DFT results

We ran r²SCAN+rVV10 with HSE06 band edges on the point defect O_Sb in chalcopyrite MgGeSb2 and found that its charge-state transition level (+1/0) referenced to the VBM is 0.13 eV, its charge-state transition level (+1/0) under the CBM is 0.86 eV, its charge-state transition level (0/-1) referenced to the VBM is 0.22 eV and its charge-state transition level (0/-1) under the CBM is 0.77 eV.
We ran r2SCAN on B2 DyZn and found that its 5d-projected local density of states at the Fermi level per eV per dysprosium atom is 1.63 and its 3d-projected local density of states at the Fermi level per eV per zinc atom is 0.029.